compound, space group, method, result
CaAu2, Imma, PET-OMat-S (machine-learned potential), cell volume V (Z = 4) 276.0 Å³
La4FeAl, P-1, r2SCAN, cell volume V (12 atoms) 360.7 Å³
La3NOS2, C2/m, SevenNet-l3i5+D3(BJ) (machine-learned potential), cell volume V (Z = 4) 606.8 Å³
cubic rubidium manganese trichloride, -, MACE-MPA-0 (machine-learned potential), cell volume V 131.6 Å³; number of formula units Z 1
GaSCl, P2_1/m, r2SCAN+D3(BJ)-ATM+SOC, cell volume V 146.1 Å³; number of formula units Z 2; volume per atom 24.35 Å³
LaAgGaIn, F-43m, MACE-MPA-0 (machine-learned potential), cell volume V 374.6 Å³; number of atoms in the cell 16
proustite (silver thioarsenite), -, PBE, "cell volume V (hexagonal axes, 42 atoms) 958.9 Å³"
BaAlRhO4, R-3, r2SCAN, "cell volume V (hexagonal axes, 42 atoms) 630.0 Å³; volume per atom 15.00 Å³"
Au2PdIn, I4/mmm, PBEsol, cell volume V (Z = 2) 136.7 Å³
C3H9IPb, P2_1/m, r2SCAN+D3(BJ), cell volume V 360.2 Å³; number of atoms in the cell 28
Pb2AlNbO6, Fm-3m, HSE06, cell volume V 479.5 Å³; number of formula units Z 4
PbSi4C5, R3m, PBEsol, "cell volume V (hexagonal axes, Z = 3) 351.4 Å³; volume per atom 11.71 Å³"
Li2YLuS4, I-4m2, TPSSh, cell volume V 306.4 Å³; number of formula units Z 2
GeSi5, Imm2, revPBE, cell volume V (Z = 2) 254.8 Å³; volume per atom 21.24 Å³
Sc4Bi3Sb, P2/c, r2SCAN+rVV10, cell volume V 421.8 Å³; number of formula units Z 2
Sc4Zr3O12, P-1, r2SCAN, cell volume V 446.1 Å³; number of formula units Z 2
CaMnIrGe2, I-4m2, r2SCAN, cell volume V 179.1 Å³; number of atoms in the cell 10
CdSn3Se4, R-3m, PET-OMAD-S (machine-learned potential), "cell volume V (hexagonal axes, Z = 6) 1215 Å³"
PbSiGe2, P-4m2, PBEsol, cell volume V 103.3 Å³; number of atoms in the cell 4
Ga2Sb4N3P3, P3m1, PET-MAD-S 1.6 (machine-learned potential), cell volume V 247.4 Å³; number of atoms in the cell 12; volume per atom 20.62 Å³
K2Mg2Si2O7, P-31m, HSE06, cell volume V 147.9 Å³; number of formula units Z 1
Ca2Ni2Cd, Immm, r2SCAN, cell volume V 204.8 Å³; number of atoms in the cell 10; volume per atom 20.48 Å³
Ga3AlP2Sb2, Cmm2, HSE06, cell volume V 391.3 Å³; number of formula units Z 2
CaCuGaAl2, I4mm, WC, cell volume V (Z = 2) 184.1 Å³
In3AlSeS5, P3_1, HSE06, cell volume V 780.0 Å³; number of formula units Z 3; volume per atom 26.00 Å³
MgRh4Se8, F-43m, PET-MAD-S 1.6 (machine-learned potential), cell volume V (Z = 4) 1168 Å³
AlTiZnGa, Pmmm, r2SCAN+D3(BJ)-ATM, cell volume V (Z = 1) 58.81 Å³
Na7LiO4, Imm2, HISS, cell volume V (24 atoms) 363.1 Å³; volume per atom 15.13 Å³
Li3Mg2NbO6, Fddd, r2SCAN, cell volume V 887.0 Å³; number of formula units Z 8
SnGeTe2, Cm, PBE, cell volume V 252.3 Å³; number of atoms in the cell 8
Ba4Ag3Ge20, Pm-3n, r2SCAN+D4, cell volume V (Z = 2) 1294 Å³
CaCo2Si2, P4/nmm, r2SCAN, cell volume V (10 atoms) 145.9 Å³; volume per atom 14.59 Å³